Simulation summary

Zr2IrZn in Amm2
functional: r2SCAN
elastic constant (C11): 226 GPa
elastic constant (C12): 151 GPa
elastic constant (C13): 112 GPa
elastic constant (C22): 177 GPa
elastic constant (C23): 96.3 GPa
elastic constant (C33): 248 GPa

BaCaCo2F8 in P-1
functional: r2SCAN+U
elastic constant (C44): 32.6 GPa
elastic constant (C55): 35.2 GPa
elastic constant (C66): 21.8 GPa
elastic constant (C14): -3.0 GPa
elastic constant (C15): 1.9 GPa
elastic constant (C16): -5.2 GPa

YAgAu in Cmcm
functional: r2SCAN
elastic constant (C11): 170 GPa
elastic constant (C12): 73.1 GPa
elastic constant (C13): 30.4 GPa
elastic constant (C22): 172 GPa
elastic constant (C23): 67.2 GPa
elastic constant (C33): 164 GPa

Co7Ga3 in C2/m
functional: r2SCAN
elastic constant (C11): 287 GPa
elastic constant (C12): 143 GPa
elastic constant (C13): 126 GPa
elastic constant (C22): 332 GPa
elastic constant (C23): 74.0 GPa
elastic constant (C33): 347 GPa

Li7Nb12O24 in P-1
functional: r2SCAN
elastic constant (C45): -0.1 GPa
elastic constant (C46): 0.3 GPa
elastic constant (C56): 0.0 GPa

La2ScSn2 in P4/mbm
functional: r2SCAN
elastic constant (C11): 104 GPa
elastic constant (C12): 32.2 GPa
elastic constant (C13): 43.9 GPa
elastic constant (C33): 103 GPa
elastic constant (C44): 55.3 GPa
elastic constant (C66): 30.9 GPa

Zr5Pb3 in P63/mcm
functional: r2SCAN
elastic constant (C11): 177 GPa
elastic constant (C12): 104 GPa
elastic constant (C13): 44.5 GPa
elastic constant (C33): 204 GPa
elastic constant (C44): 41.3 GPa

V3MnRu4 in Pmmm
functional: r2SCAN
elastic constant (C11): 390 GPa
elastic constant (C12): 182 GPa
elastic constant (C13): 187 GPa
elastic constant (C22): 383 GPa
elastic constant (C23): 156 GPa
elastic constant (C33): 408 GPa

MgNiGe2O6 in C2/c
functional: r2SCAN+U
elastic constant (C11): 208 GPa
elastic constant (C12): 100 GPa
elastic constant (C13): 94.1 GPa
elastic constant (C22): 168 GPa
elastic constant (C23): 82.2 GPa
elastic constant (C33): 179 GPa

Ta3Te4Se2 in C2/m
functional: r2SCAN+rVV10
elastic constant (C44): 35.6 GPa
elastic constant (C55): 24.6 GPa
elastic constant (C66): 28.6 GPa
elastic constant (C15): 5.7 GPa
elastic constant (C25): 6.1 GPa
elastic constant (C35): 29.4 GPa

PtTe2S6 in C2/m
functional: r2SCAN+rVV10
elastic constant (C44): 4.1 GPa
elastic constant (C55): 5.6 GPa
elastic constant (C66): 6.2 GPa
elastic constant (C15): -0.4 GPa
elastic constant (C25): 2.3 GPa
elastic constant (C35): 1.8 GPa

LaIrAl2 in Cmcm
functional: r2SCAN
elastic constant (C11): 180 GPa
elastic constant (C12): 64.3 GPa
elastic constant (C13): 85.2 GPa
elastic constant (C22): 89.1 GPa
elastic constant (C23): 61.5 GPa
elastic constant (C33): 132 GPa

lanthanum pentaphosphide in P21/m
functional: r2SCAN
elastic constant (C11): 77.1 GPa
elastic constant (C12): 35.6 GPa
elastic constant (C13): 37.9 GPa
elastic constant (C22): 156 GPa
elastic constant (C23): 37.1 GPa
elastic constant (C33): 122 GPa

Sr2B5O9(OH)·H2O in P1
functional: r2SCAN
elastic constant (C45): 13.1 GPa
elastic constant (C46): 1.4 GPa
elastic constant (C56): 4.7 GPa

CaY2Ag6 in P6/mmm
functional: r2SCAN
elastic constant (C11): 115 GPa
elastic constant (C12): 88.6 GPa
elastic constant (C13): 38.7 GPa
elastic constant (C33): 70.6 GPa
elastic constant (C44): 19.1 GPa

BaMn2Fe4O11 in Cc
functional: r2SCAN+U
elastic constant (C44): 73.8 GPa
elastic constant (C55): 76.7 GPa
elastic constant (C66): 105 GPa
elastic constant (C15): -6.0 GPa
elastic constant (C25): -2.0 GPa
elastic constant (C35): -11.3 GPa